Calculated properties

We ran PBEsol+DMFT on TaRh2B4 in Immm, no. 71 and found that its linear specific heat coefficient γ is 3.997 mJ/(mol K²).
When CuPt2ScO6 in P-1, no. 2 is calculated with PET-OMat, harmonic, on a structure that the potential relaxed and DFT didn't, the ω_upper/ω_lower of the lowest phonon gap (MLIP, 1 if none) is 1, the zero-point vibrational energy (ZPVE) from a machine-learning interatomic potential is 67.0 meV per atom and the vibrational entropy at 298 K from a machine-learning potential is 187 J/(mol K).
When Co2Cu2NiAg in Amm2, no. 38 (superlattice with a 1 + 1 repeat) is calculated with PBEsol+DMFT, the linear specific heat coefficient γ is 123.42 mJ/(mol K²).
When AgAu2F12 in P-1, no. 2 is calculated with r²SCAN+rVV10, the phonon contribution to the entropy (T = 50 K) is 58 J/(mol K), the phonon contribution to the entropy (T = 100 K) is 142 J/(mol K), the phonon contribution to the entropy (T = 200 K) is 290 J/(mol K), the phonon contribution to the entropy (T = 298 K) is 404 J/(mol K), the phonon contribution to the entropy (T = 600 K) is 636 J/(mol K) and the phonon contribution to the entropy (T = 1000 K) is 820 J/(mol K).
When BiScS3 in P21/m is calculated with r²SCAN+rVV10, the isochoric heat capacity CV at T = 50 K is 32.5 J/(mol K), the isochoric heat capacity CV at T = 100 K is 70.5 J/(mol K), the isochoric heat capacity CV at T = 200 K is 104.5 J/(mol K), the isochoric heat capacity CV at T = 298 K is 115.0 J/(mol K), the isochoric heat capacity CV at T = 600 K is 122.0 J/(mol K) and the isochoric heat capacity CV at T = 1000 K is 124.0 J/(mol K).
When La4Bi3N2 in C2/m, no. 12 is calculated with r²SCAN+rVV10, the convex hull distance ΔE_hull is 109 meV per atom, the cohesive energy of the solid is 5.04 eV atom⁻¹, the total density of states (TDOS) at EF is 0.45 per eV per atom, the γ_band is 9.54 mJ/(mol K²), the mass per unit volume is 7.37 g/cc and the spin-orbit-corrected formation energy per atom is -1.261 eV atom⁻¹.
When Sc2MgPd4Zn in R-3m is calculated with r2SCAN, the convex hull distance ΔE_hull is 11 meV per atom, the cohesive energy of the solid is 4.26 eV atom⁻¹, the total density of states (TDOS) at EF is 0.57 per eV per atom, the γ_band is 10.72 mJ/(mol K²) and the mass per unit volume is 7.71 g/cc.
When CaMgAgGe2 in I-4m2, no. 119 is calculated with r2SCAN, the convex hull distance ΔE_hull is 0.0 meV per atom, the cohesive energy of the solid is 3.33 eV atom⁻¹, the total density of states (TDOS) at EF is 0.19 per eV per atom, the γ_band is 2.25 mJ/(mol K²) and the mass per unit volume is 5.05 g/cc.